DFT results

We ran PBEsol on Au3 Cu4 Si1 [P4/mmm] and found that its unit cell volume (8 atoms) is 110.4 Å³.

We ran HSE06 on Li1 Pd1 Si1 Y1 [F4̄3m] and found that its unit cell volume (16 atoms) is 265.2 Å³.

When Ge1 I3 In1 [Pna2₁] is calculated with r²SCAN+rVV10, the unit cell volume (20 atoms) is 742.0 Å³ and the volume per atom is 37.10 Å³.

When Co1 Ni3 [P6₃/mmc] is calculated with SevenNet-l3i5 (machine-learned potential), the unit cell volume is 86.86 Å³ and the number of formula units Z is 2.